Within DFT (r2SCAN), a (11-21)-oriented surface of hexagonal Ti2P [P-62m, #189] (remark: on the second side of (11−21), with the saddle 1.29 eV below the gas) is found to have a r²SCAN barrier height Eb for dissociative chemisorption of gaseous H2O of 0.00 eV. monoclinic MnAg2S3 [Cc, #9] was studied in DFT (r2SCAN), where its maximum phonon frequency equals 378 cm^-1, its phonon band center equals 164 cm^-1, its Debye temperature from the mean phonon frequency equals 314 K, its largest gap in the phonon spectrum equals 47 cm^-1, its vibrational zero-point energy equals 30.5 meV per atom and its specific heat at constant volume at 298 K equals 0.380 J g⁻¹ K⁻¹. Sc4Co3Al16 [P4/mmm] was studied in DFT (r2SCAN), where its bulk modulus K equals 106 GPa. Hole carriers in trigonal TiZnTeO6 [P-31c, #163] was studied in HSE06+SOC, where its thermopower at 900 K for a doping level of 1e+18 cm⁻³ equals 882 μV K⁻¹, its thermopower at 900 K for a doping level of 1e+19 cm⁻³ equals 683 μV K⁻¹, its thermopower at 900 K for a doping level of 1e+20 cm⁻³ equals 485 μV K⁻¹ and its thermopower at 900 K for a doping level of 1e+21 cm⁻³ equals 286 μV K⁻¹. Within DFT (r2SCAN), tetragonal Ir2LaB2N [I4/mmm, #139] is found to have a L* (CIELAB colour) of 71, a CIE a* of 2, a b* value of -3 and a chroma C* of 4. Within hybrid DFT (HSE06), Cu2NiO3 [Pmmn] is found to have an optical dielectric constant of 5.46, a refractive index of 2.34, a birefringence δ of 0.379, a sub-bandgap reflectance of 0.161 and an electronic polarisability of 8.41 Å³ per formula unit. Within DFT (r2SCAN), monoclinic MnCr4 [C2/m, #12] (remark: metallic, and in good metals electrons carry most of the heat) is found to have a Pugh's ratio B/G of 1.89, a speed of longitudinal sound waves of 4.86 km s⁻¹, a transverse elastic wave velocity vt of 2.70 km s⁻¹, a mean sound velocity vm of 3.01 km s⁻¹, a Debye temperature θD of 377 K and a minimum lattice thermal conductivity κ_min of 1.0 W m⁻¹ K⁻¹. Within vdW-DF3-opt1, GeSe2 [I41/amd] (remark: without LO-TO splitting) is found to have a highest-frequency Γ mode without LO–TO splitting of 155 cm^-1. Within r2SCAN+rVV10, trigonal ordered Rb0.5K0.5SnAs [P3m1, #156] is found to have a Vzz(Rb) of -4.42 ×10²¹ V/m², an asymmetry parameter of the electric field gradient at Rb of 0.00, a modulus of the rubidium nuclear quadrupole coupling e²Qq/h of 14.3 MHz, a highest Rb NQR frequency of 7.13 MHz, a Vzz(K) of -0.95 ×10²¹ V/m² and an asymmetry parameter of the electric field gradient at K of 0.00. Within DFT (PBEsol), Ru substituting for V in C15 TaV2 [Fd-3m] (1 in 16) is found to have a density of electronic states g(E) within roughly 0.4 eV on either side of the Fermi level of 1.070 states/eV per atom. orthorhombic In4Rh2LaBa [Amm2, #38] was studied in DFT (r2SCAN), where its bare plasma frequency ωpl equals 3.35 eV, its RMS Fermi velocity equals 5.29 ×10⁵ m/s, its resistivity–mean free path product (ρλ) equals 24.8 ×10⁻¹⁶ Ω m², its lowest plasma frequency ωp equals 3.20 eV, its largest intraband plasma frequency equals 3.56 eV and its resistivity–mean free path product along the best axis equals 21.4 ×10⁻¹⁶ Ω m². Within DFT (r2SCAN), orthorhombic Mo3NbTi2 [Cmmm, #65] is found to have an average Ti Bader charge of 1.12 e, an average Nb Bader charge of 0.44 e and an average Mo Bader charge of -0.89 e. triclinic C22H10Br2F4 [P-1, #2] was studied in r2SCAN+rVV10, where its electron DOS effective mass equals 7.5 mₑ, its conduction band effective density of states Nc at 300 K equals 5.2e+20 cm⁻³, its energy separation between the two lowest conduction bands equals 0.14 eV, its hole effective mass mh* equals 14 mₑ, its mdh* equals 12 mₑ and its hole effective density of states (Nv) at 300 K equals 1e+21 cm⁻³. Within DFT (r2SCAN), orthorhombic InTi4Zr [Cmmm, #65] is found to have a bare Drude plasma energy of 2.41 eV, a minimum unscreened ħω_p over polarizations of 1.93 eV, a lowest bulk plasmon energy of 16.15 eV, a Q_LSP (−ε′/ε″) at 633 nm of 0.07, an αs (opaque sample) of 40 % and a luminous transmittance T_lum for a 10 nm thin film of 20 %. Within DFT (r2SCAN), an Y0.8Al0.2O1.5 gate dielectric on 4H-SiC (remark: a learned potential made the glass) is found to have an insulator mass density ρ of 4.629 g/cm^3 and a gate dielectric optical permittivity ε_opt of 3.567. Within PET-MAD-S 1.6 (machine-learned potential), tetragonal Zn2Sc2AsSbO2 [P4mm, #99] is found to have a frequency of the lowest Γ-point optical mode (negative values denote imaginary frequencies) of 36.30 cm^-1. Within DFT (r2SCAN), tetragonal MnCu2SiSe4 [I-42m, #121] (constrained to the Cu2CdSiSe4 lattice) is found to have a magnetic moment per atom of 0.6 Bohr magnetons per atom. Within DFT (r2SCAN), monoclinic PtPdCa4 [C2/c, #15] is found to have a Vzz(Pd) of -8.40 ×10²¹ V/m², an asymmetry parameter of the electric field gradient at Pd of 0.54, a modulus of the palladium nuclear quadrupole coupling e²Qq/h of 134 MHz and a highest Pd NQR frequency of 38.2 MHz. Within r2SCAN+rVV10 shifted to the HSE06 gap, orthorhombic PuZnTlS3 [Cmcm, #63] is found to have a theoretical absorption onset energy minus bandgap of 0.67 eV, a lowest photon energy with direct absorption coefficient α_dir ≥ 10 μm⁻¹ of 3.07 eV, an α_direct at λ = 589 nm of 0.00 per μm and a η_max of an ideal 0.5 μm thick solar cell (direct transitions only) of 6.8 %. A (10-10)-oriented surface of hexagonal Li2S (lithium sulfide) [P63/mmc, #194] was studied in DFT (r2SCAN), where its VBM depth below vacuum equals 4.0 eV. Within DFT (r2SCAN), trigonal LaCa3H9 [P3m1, #156] is found to have an average volume per atom of 13 Å³ per atom. Within DFT (r2SCAN), a (120)-oriented surface of tetragonal Nb3Al (triniobium aluminide) [P42/n, #86] is found to have a vacuum work function of 4.3 eV. NbRh2 [Cmmm] was studied in PET-OMat-S (machine-learned potential), where its frequency of the lowest Γ-point optical mode (negative values denote imaginary frequencies) equals 97.23 cm^-1. a film of BeTe (110) on ZnO (11-20) was studied in r2SCAN+rVV10, where its work per unit area to separate the interface into two free surfaces equals 1.20 J/m^2, its closest atomic contact across the interface equals 1.48 angstrom and its interfacial dipole energy equals 0.467 eV. Within DFT (r2SCAN), PuAlSiH [P-6m2] is found to have a Vzz(H) of -0.07 ×10²¹ V/m², an asymmetry parameter of the electric field gradient at H of 0.42, a modulus of the hydrogen nuclear quadrupole coupling e²Qq/h of 0.0046 MHz and a highest H NQR frequency of 0.004 MHz. trigonal UCdKCl6 [P-31c, #163] was studied in r2SCAN+U, where its Vzz(K) equals -0.142 ×10²¹ V/m², its asymmetry parameter of the electric field gradient at K equals 0.00, its modulus of the potassium nuclear quadrupole coupling e²Qq/h equals 0.207 MHz, its highest K NQR frequency equals 0.103 MHz, its Vzz(Cd) equals -0.184 ×10²¹ V/m² and its asymmetry parameter of the electric field gradient at Cd equals 0.00. Within hybrid DFT (HSE06), Zn2HfO4 [Pbam] is found to have a theoretical direct gap Eg,dir of 4.465 eV and a median optical transition energy of 10.74 eV. Within r2SCAN+rVV10, hexagonal CsCmTe2 [P63/mmc, #194] is found to have a theoretical band-gap energy of 1.7 eV. monoclinic Sn2Ba3As4 [C2/c, #15] was studied in r2SCAN+rVV10, where its nearest-neighbour Sn–As distance equals 2.57 angstrom and its nearest-neighbour Ba–As distance equals 3.26 angstrom. hexagonal Sc4C2AsS [P-6m2, #187] was studied in DFT (r2SCAN), where its bulk modulus K equals 126 GPa. trigonal Bi2Mg2Sr [P-3m1, #164] (calculated at 300 K) was studied in r2SCAN+rVV10, where its cubic anharmonic force as a percentage of the harmonic force at classical thermal displacements equals 21, its % of heat-carrying phonon scattering from 4ph processes equals 12 and its 100 × κC/(κP + κC) equals 1. Within DFT-LDA, the (311) surface of PbGe7 [P-43m] is found to have a γ_surf of 0.8 J/m^2.